Computed values

* tetragonal CaMg6ZnO8 [P4/mmm], at 600 K: r2SCAN phonon frequency below which 50% of the heat is carried 69 cm-1, phonon frequency below which 90% of the heat is carried 327 cm-1
* tetragonal RbMg4Sb3 [P4/mmm]: PBE0 K0 23 GPa
* TaMn4Ru [F-43m], +2% biaxial strain in the (111) plane, other dimensions held: HSE06 (remark: doubtful: the cell isn't fully relaxed) calculated bandgap energy 0.0 eV
* cubic NbFeNiAl [F-43m]: r2SCAN Fe magnetic moment 1.38 μB, Ni magnetic moment 0.71 μB
* tetragonal Sr3LaZn4 [P4/mmm]: r2SCAN number of 5d electrons per lanthanum atom in filled states 2.9, occupied La 5d band center relative to the Fermi level -1.52 eV, number of 4f electrons per lanthanum atom in filled states 0.2, occupied La 4f band center relative to the Fermi level -0.87 eV, number of 3d electrons per zinc atom in filled states 10, occupied Zn 3d band center relative to the Fermi level -7.21 eV
* tetragonal HfPd5In4 [P4/mmm]: r2SCAN lightness (L*) 78, a* coordinate in CIELAB color space 3, CIELAB b* (+ yellow, − blue) 16, CIELAB chroma C* 17
* Sc0.25Mg0.75Pd3 [Pm-3m], configurationally random alloy: r2SCAN mixing energy 1.6 meV per atom, mixing enthalpy interaction parameter 0.034 eV per shared site, theoretical density 9.44 g/cm3, volume expansion relative to Vegard's rule 0.1 %
* orthorhombic YRuAl2 [Cmcm]: r2SCAN theoretical density 5.359 g/cm3, average nearest-neighbor distance 2.617 angstrom, a-axis length 4.113 angstrom, lattice constant b 10.19 angstrom, c 7.216 angstrom, ⟨d⟩ from the Ru site to its 9 NNs 2.698 angstrom